compound; space group; functional; remark; result
triclinic B₂F₃O₃Sb; P1̄; rev-vdW-DF2; -; "conventional cell volume 225.0 Å³; number of atoms in the cell 18"
tetragonal O₄Pb₃; -; PBE0; -; "conventional cell volume 527.8 Å³; number of formula units Z 4"
orthorhombic Co₂NiRuSi₈; Pmmm; r2SCAN+rVV10; -; "conventional cell volume 157.4 Å³; number of formula units Z 1; volume per atom 13.12 Å³"
orthorhombic Au₆Ge₅In₂Sn₃Sr₄; Fmm2; PET-MAD-S 1.6 (machine-learned potential); -; conventional cell volume (80 atoms) 1884 Å³
monoclinic BaO₂Sn; P2₁/c; SevenNet-l3i5 (machine-learned potential); -; conventional cell volume (16 atoms) 329.7 Å³
hexagonal AlCo₆GaSi₄; P6/mmm; HISS; doubtful; conventional cell volume (12 atoms) 150.4 Å³
RbBr3; I4/mcm; r2SCAN+rVV10; -; conventional cell volume (Z = 4) 571.4 Å³
cubic GeRu₂Ti; Fm3̄m; rVV10; -; "conventional cell volume (Z = 4) 229.6 Å³; volume per atom 14.35 Å³"
ZrWS3Se; Pm; r2SCAN+rVV10; -; "conventional cell volume (Z = 1) 123.6 Å³; volume per atom 20.61 Å³"
rhombohedral Ag₂PdSn₄; R3̄m; BEEF-vdW; -; "conventional cell volume (hexagonal axes, 21 atoms) 522.8 Å³; volume per atom 24.89 Å³"
monoclinic Co₂MnO₈P₂; P2₁/c; PBE+U; -; "conventional cell volume 308.6 Å³; number of formula units Z 2"
hexagonal diamond Sn; P63/mmc; PET-OMAD-S (machine-learned potential); -; conventional cell volume (4 atoms) 139.1 Å³
orthorhombic CaHf₂O₆Sr; Pmn2₁; r2SCAN; -; "conventional cell volume 263.8 Å³; number of formula units Z 2"
monoclinic ordered HfSi₁.₂₅Ge₀.₇₅; Cm; PET-OMat-S (machine-learned potential); -; "conventional cell volume 409.1 Å³; number of atoms in the cell 24"
cubic GaRu₂V; Pm3̄m; PBEsol; -; "conventional cell volume 212.2 Å³; number of atoms in the cell 16"
orthorhombic AlBaGaPo₄; I222; PBEsol; -; "conventional cell volume 506.1 Å³; number of atoms in the cell 14"
NiIr3; I4/mmm; r2SCAN; -; "conventional cell volume 107.4 Å³; number of atoms in the cell 8"
rhombohedral AlAs₆In₆Sb; R3m; PBEsol; -; conventional cell volume (hexagonal axes, 42 atoms) 1188 Å³
rhombohedral IrRbS₂; R3̄m; r2SCAN; -; conventional cell volume (hexagonal axes, Z = 3) 253.0 Å³
rhombohedral AlInS₃; R3c; r2SCAN; -; "conventional cell volume (hexagonal axes) 586.8 Å³; number of atoms in the cell 30"
HgTe; F-43m; PBEsol; -; "conventional cell volume 277.9 Å³; number of atoms in the cell 8; volume per atom 34.74 Å³"
tetragonal Co₃Fe₁₃; P4/mmm; SevenNet-0 (machine-learned potential); -; "conventional cell volume (16 atoms) 186.9 Å³; volume per atom 11.68 Å³"
Ca2TiGeO6; Fm-3m; r2SCAN; -; conventional cell volume (40 atoms) 435.7 Å³
monoclinic AsP₂Ta₃; Cm; PBEsol; -; conventional cell volume (24 atoms) 383.8 Å³